First-principles data

r2SCAN predicts that SnZn₂Rh₅ (space group I4/mmm) has a compression modulus of 208 GPa.
PBEsol gives MgHg4STe4 (space group Imm2) a compression modulus of 43 GPa.
r²SCAN+rVV10 gives CeNi4Zn (space group P-6m2) a compression modulus of 151 GPa.
r2SCAN predicts that Rh₄Mg₃Ge (space group I4/mmm) has a compression modulus of 152 GPa.
r2SCAN predicts that HfTiN (space group P4/nmm) (on the lattice of HfCrN) (remark: doubtful) has a compression modulus of 272 GPa.
PBEsol predicts that Ni₂CaGe₂ (space group I4/mmm) has a compression modulus of 100 GPa.
PET-OMAD-S (machine-learned potential) gives Ta₂TiC₂ (space group C2/c) a compression modulus of 222 GPa.
r2SCAN predicts that GaRhV₂ (space group I4/mmm) has a compression modulus of 201 GPa.
r2SCAN gives Be₁₂Co (space group I4/mmm) a compression modulus of 133 GPa.
r2SCAN gives Cd2In3GaGe2N8 (space group P1) a compression modulus of 156 GPa.
r²SCAN+rVV10 predicts that GaYI (space group P3̄m1) has a compression modulus of 34 GPa.
r2SCAN gives Ta₂ScBa₃O₉ (space group P3̄m1) a compression modulus of 170 GPa.
r²SCAN+U gives V₂CrAlO₈ (space group C2/m) a compression modulus of 115 GPa.
r²SCAN+rVV10 predicts that antiperovskite La3AlN (space group Pm-3m) has a compression modulus of 71 GPa.
r²SCAN+rVV10 gives In₂AgSbTe₂ (space group Cmc2₁) a compression modulus of 40 GPa.
r2SCAN gives In₄Au₂Pd (space group R3̄m) a compression modulus of 82 GPa.